DFT results

CHGNet 0.3.0 (machine-learned potential) gives orthorhombic NbO₃Sr a conventional cell volume of 270.5 Å³, a number of atoms in the cell of 20 and a volume per atom of 13.53 Å³.
r²SCAN predicts that CdTe₅Zn₄ in Cm, No. 8 has a conventional cell volume of 595.9 Å³, a number of formula units Z of 2 and a volume per atom of 29.79 Å³.
LDA gives Ge₃NbTa₂ in P3̄m1, No. 164 a cell volume V of 103.4 Å³, a number of formula units Z of 1 and a volume per atom of 17.23 Å³.
LAK gives rhombohedral BiI3 in R-3 a unit cell volume (hexagonal axes, Z = 6) of 1120 Å³.
PBEsol gives F₄NaSc in R3̄m, No. 166 a unit cell volume (hexagonal axes, Z = 3) of 217.9 Å³.
r²SCAN predicts that B₄Ca₂Co₄NO in Cmmm, No. 65 has a unit cell volume of 245.6 Å³ and a number of formula units Z of 2.
r²SCAN predicts that SnGeSe in P4/nmm has a cell volume of 143.4 Å³ and a number of formula units Z of 2.
r²SCAN+U gives Zn2FeScO5 in Pc a unit cell volume of 833.0 Å³ and a number of formula units Z of 8.